Simulation summary

- Pd5AgS (space group P4/mmm, tetragonal): HSE unit cell volume (Z = 1) 108.0 Å³